* Sn4As3Se (I4/mmm), (100) surface: PBEsol workfunction 4.50 eV